Calculated properties

* GeSiTe3 (P-31m): r2SCAN+rVV10 layer thickness between outermost nuclei 3.75 Å, layer strain when freed -0.2 %, layer spacing in the crystal 7.08 Å, shortest contact between layers 3.91 Å
* Ni(OH)2 (P-3m1): r2SCAN+U+rVV10 layer thickness between outermost nuclei 3.95 Å, layer strain when freed -0.5 %, layer spacing in the crystal 4.47 Å, shortest contact between layers 1.88 Å
* ZnSnGe2Cl8 (P-1): r2SCAN+rVV10 layer thickness between outermost nuclei 5.64 Å, layer spacing in the crystal 6.88 Å, shortest contact between layers 3.20 Å
* BSe (R-3m): r2SCAN+rVV10 layer thickness between outermost nuclei 3.52 Å, layer strain when freed 0.0 %, layer spacing in the crystal 7.08 Å, shortest contact between layers 4.02 Å